crystal, symmetry, case, functional, remark, result
RhMoTi₂, Pm3̄m, -, r²SCAN, -, mean atomic volume 15.1 Å³ per atom
ScY₃O₆, R3, uniaxial strain ε = +1.6% along [0001], r²SCAN, -, calculated energy band gap 5.19 eV
C16H6Cl2N4, P21/c, -, r2SCAN+rVV10, -, valence-band separation E_v1 − E_v2 0.00 eV
PtCOI₂, C2/c, -, r2SCAN+rVV10, -, mean Bader charge on platinum atoms 0.21 e; mean Bader charge on carbon atoms 1.15 e; mean Bader charge on oxygen atoms -1.16 e; mean Bader charge on iodine atoms -0.10 e
Ir2MoGa, P4/mmm, -, r²SCAN, -, interband ε_2 at 0.5 eV 28; interband ε_2 at 0.75 eV 21; interband ε_2 at 1 eV 28; interband ε_2 at 1.25 eV 30; interband ε_2 at 1.5 eV 30; interband ε_2 at 2 eV 41
Zn₄HfY₃, P4/mmm, -, HSE, -, formation energy from the elements -0.32 eV/atom
VNaF₆, C2/m, -, r²SCAN, -, V 3d electron count per atom (filled states) 2.6; occupied V 3d band centre relative to the VBM -3.17 eV; F 2p electron count per atom (filled states) 5.5; occupied F 2p band centre relative to the VBM -1.44 eV
BaO, Amm2, -, an optimally tuned hybrid (PBE-based), -, tuned fraction of short-range exact exchange 23.9 %; Wannier spread Ω of the orbital used for tuning 2.06 Å²
ordered Cs₀.₅Na₀.₅C, Pbcm, "Si atom occupying a C lattice site (5-fold site), 1 out of 16", GGA-PBEsol, -, substitution energy E_sub 1.16 eV
TaInOBr₂Cl₂, C2, -, HSE, -, calculated energy band gap 2.01 eV
IrSr₂O₄, I4/mmm, "(1 0 1) surface plane, top layer a half layer of O, then Sr", r²SCAN, -, on-site magnetic moment μ of the outermost Ir atoms 0.77 Bohr magnetons
PtZn₅V₂, C222, -, GGA-PBEsol, without LO-TO splitting, highest optical phonon frequency at Γ 258 1/cm
Zn₂Ru, I4₁/amd, -, r²SCAN, -, volume magnetization μ_0M 0.27 T; electron spin polarisation at ε_F -11 %
LaCrRuP2, I-4m2, -, r2SCAN+SOC, -, orbital moment of Ru for a-axis magnetisation -0.002 Bohr magnetons
AlSi₅B₂₃, Cm, -, HSE, -, calculated smallest direct gap 1.99 eV
RuSrGe₃, P6₃/mmc, -, r²SCAN, -, Bader volume averaged over Sr sites 17.2 Å³; Bader volume averaged over Ru sites 18.2 Å³; Bader volume averaged over Ge sites 20.5 Å³
Cu₂SiS₃, Imm2, -, PET-OMat-S (machine-learned potential), -, lowest Γ-point phonon frequency excluding acoustic modes (imaginary reported as negative) 73.62 1/cm
MoO3, P63/m, "O vacancy, site 6h at 0.01 0.28 0.25", r2SCAN with HSE06 band edges, further charges may be stable, emission linewidth at 300 K for hole capture by the +1 charge state 0.69 eV
IrFe₈, I4/mmm, -, GGA-PBEsol, -, ρ (I ∥ a) at 300 K 11 micro-ohm cm; electrical resistivity along the c axis at 300 K 12 micro-ohm cm
MgNiGe2, P4/nmm, -, r²SCAN, -, partial DOS of Ni 3d states at E_F per eV and Ni atom 0.41; partial DOS of Ge 4s states at E_F per eV and Ge atom 0.046; partial DOS of Ge 4p states at E_F per eV and Ge atom 0.30
V₅Si₃N, P6₃/mcm, temperature: 300, Boltzmann equation in r2SCAN, "without scattering by electrons; metallic, and in good metals electrons carry most of the heat; the lattice part leaves out scattering by electrons, so may be too high", "r2SCAN BTE lattice thermal conductivity at 300 K, averaged over x, y and z 17.59 W/mK; lattice contribution to the thermal conductivity along the least conducting axis at 300 K, calculated by solving the BTE with the r²SCAN functional 15.78 W/mK; κ_L,max/κ_L,min at 300 K (r2SCAN, BTE) 1.34"
glassy ZnO-SnO₂-In₂O₃ (molar ratio 74.9:22.6:2.6), -, -, r2SCAN+rVV10, a learned potential made the glass; this method failed its lab check; its conductivities tend to be low, Allen–Feldman κ at 100 K 0.459 W/mK; Allen–Feldman κ at 150 K 0.595 W/mK; Allen–Feldman κ at 200 K 0.687 W/mK; Allen–Feldman κ at 250 K 0.749 W/mK; Allen–Feldman κ at 400 K 0.842 W/mK; Allen–Feldman κ at 500 K 0.870 W/mK
sinoite (Si₂N₂O), -, complex formed by an O vacancy and a H interstitial defect, HSE, v_O–H_i(+3) is lower with its parts further apart; shallow levels aren't counted, highest stable charge state 3 e
CoMoTiZr, P4mm, -, GGA-PBEsol, -, formation energy from the elements -0.18 eV/atom
Hf3NiPd3As4, Pm, -, r²SCAN, -, partial DOS of Hf 5d states at E_F per eV and Hf atom 0.16; partial DOS of Ni 3d states at E_F per eV and Ni atom 0.10; partial DOS of Pd 4d states at E_F per eV and Pd atom 0.053; partial DOS of As 4s states at E_F per eV and As atom 0.004; partial DOS of As 4p states at E_F per eV and As atom 0.049
Tb on CdTe(110), -, -, r2SCAN with HSE06 band edges, this method failed a lab check: a barrier's change between two contacts on one III–V crystal; this method failed a lab check: a barrier's change between two nitrides or other such compounds on Si or Ge; 4f levels left out, φ_Bn -0.13 eV; φ_Bp 1.38 eV
HgIn(011̄2) deposited on rhombohedral Ga₂O₃(011̄2), -, -, r2SCAN+rVV10, this method failed a lab check: work of separation, ideal work of separation 0.82 J/m2
RhSbS, P213, holes, r2SCAN+SOC, "The undoped crystal's own electrons and holes change the coefficient by 10 μV/K or more up to 10¹⁸ per cm³ at 900 K, and the second set's often at heavier doping and lower temperature too. Those values hang on the gap, and on giving electrons and holes the same relaxation time. r2SCAN usually makes a gap too narrow. HSE06 gives these bands a gap of 1.43 eV", Seebeck coefficient S at T = 600 K and doping concentration 1e+18 cm⁻³ 659 μV/K; Seebeck coefficient S at T = 600 K and doping concentration 1e+19 cm⁻³ 461 μV/K; Seebeck coefficient S at T = 600 K and doping concentration 1e+20 cm⁻³ 270 μV/K; Seebeck coefficient S at T = 600 K and doping concentration 1e+21 cm⁻³ 111 μV/K
Mg5CdS6, C2/m, -, r²SCAN, -, D_calc 3.26 g/cm3; energy relative to the most stable decomposition products 26 meV atom⁻¹; atomisation energy per atom 3.79 eV/atom
NpLi₄O₅, I4/m, -, r2SCAN+rVV10, -, site magnetic moment (max.) 0.97 Bohr magnetons; volume magnetization μ_0M 0.00 T; energy of the lowest non-ferromagnetic order relative to the ferromagnetic state -4 meV per magnetic atom
AlBr₃·6H₂O, R3̄c, -, HSE, -, calculated energy band gap 5.55 eV
Cu8Mg16In7TaSe32, P1, -, r2SCAN+rVV10, -, D_calc 4.56 g/cm3; energy relative to the most stable decomposition products 84 meV atom⁻¹; atomisation energy per atom 3.67 eV/atom